First-principles data

| compound | symmetry | functional | result |
|---|---|---|---|
| AgCu₄Sn | F-43m | r²SCAN | cell volume 339.8 Å³; number of formula units Z 4; volume per atom 14.16 Å³ |
| SrPt2In2 | P21/m | r²SCAN | cell volume 234.4 Å³; number of formula units Z 2 |